## SrAu₂O₄ (I4₁/a), hole carriers
HSE06+SOC results
Seebeck coefficient α for a doping density of 1e+18/cm³ at room temperature: 664 μV K⁻¹
Seebeck coefficient α for a doping density of 1e+19/cm³ at room temperature: 467 μV K⁻¹
Seebeck coefficient α for a doping density of 1e+20/cm³ at room temperature: 285 μV K⁻¹
Seebeck coefficient α for a doping density of 1e+21/cm³ at room temperature: 165 μV K⁻¹

## hexagonal Dy(OH)3 (P63/m), holes
r2SCAN+SOC results
Seebeck coefficient α for a doping density of 1e+18/cm³ at room temperature: 530 μV K⁻¹
Seebeck coefficient α for a doping density of 1e+19/cm³ at room temperature: 334 μV K⁻¹
Seebeck coefficient α for a doping density of 1e+20/cm³ at room temperature: 154 μV K⁻¹
Seebeck coefficient α for a doping density of 1e+21/cm³ at room temperature: 58 μV K⁻¹

## Ag₂SnTe₂S (Cmc2₁), hole carriers
HSE06+SOC results
Seebeck coefficient α for a doping density of 1e+18/cm³ at room temperature: 593 μV K⁻¹
Seebeck coefficient α for a doping density of 1e+19/cm³ at room temperature: 395 μV K⁻¹
Seebeck coefficient α for a doping density of 1e+20/cm³ at room temperature: 199 μV K⁻¹
Seebeck coefficient α for a doping density of 1e+21/cm³ at room temperature: 38 μV K⁻¹

## NdZnSbO (P4/nmm), electrons
r2SCAN+SOC results
remark: The undoped crystal's own electrons and holes change the coefficient by 10 μV/K or more up to 10¹⁹ per cm³ at 600 K and up to 10¹⁹ at 900 K, and the second set's often at heavier doping and lower temperature too. Those values hang on the gap, and on giving electrons and holes the same relaxation time. r2SCAN usually makes a gap too narrow. In the DFT code and without spin-orbit coupling, HSE06 gives these bands a gap of 0.83 eV
Seebeck coefficient α for a doping density of 1e+18/cm³ at room temperature: -344 μV K⁻¹
Seebeck coefficient α for a doping density of 1e+19/cm³ at room temperature: -167 μV K⁻¹
Seebeck coefficient α for a doping density of 1e+20/cm³ at room temperature: -42 μV K⁻¹

## Sr₇Hf(BO₃)₆ (R3̄), free carriers (electrons)
HSE06+SOC results
Seebeck coefficient α for a doping density of 1e+18/cm³ at room temperature: -429 μV K⁻¹
Seebeck coefficient α for a doping density of 1e+19/cm³ at room temperature: -236 μV K⁻¹
Seebeck coefficient α for a doping density of 1e+20/cm³ at room temperature: -82 μV K⁻¹
Seebeck coefficient α for a doping density of 1e+21/cm³ at room temperature: -9 μV K⁻¹

## HfS3 (Cmcm), holes
r2SCAN+SOC results
remark: The undoped crystal's own electrons and holes change the coefficient by 10 μV/K or more up to 10¹⁸ per cm³ at 900 K, and the second set's often at heavier doping and lower temperature too. Those values hang on the gap, and on giving electrons and holes the same relaxation time. r2SCAN usually makes a gap too narrow. HSE06 gives these bands a gap of 1.79 eV
Seebeck coefficient α for a doping density of 1e+18/cm³ at room temperature: 526 μV K⁻¹
Seebeck coefficient α for a doping density of 1e+19/cm³ at room temperature: 330 μV K⁻¹
Seebeck coefficient α for a doping density of 1e+20/cm³ at room temperature: 159 μV K⁻¹
Seebeck coefficient α for a doping density of 1e+21/cm³ at room temperature: 79 μV K⁻¹

## NbSiSb (P4/nmm), hole carriers
HSE06+SOC results
Seebeck coefficient α for a doping density of 1e+18/cm³ at room temperature: -9 μV K⁻¹
Seebeck coefficient α for a doping density of 1e+19/cm³ at room temperature: -9 μV K⁻¹

## Cd₂TeS (I4̄2d), hole carriers
HSE06+SOC results
Seebeck coefficient α for a doping density of 1e+18/cm³ at room temperature: 433 μV K⁻¹
Seebeck coefficient α for a doping density of 1e+19/cm³ at room temperature: 249 μV K⁻¹
Seebeck coefficient α for a doping density of 1e+20/cm³ at room temperature: 123 μV K⁻¹
Seebeck coefficient α for a doping density of 1e+21/cm³ at room temperature: 46 μV K⁻¹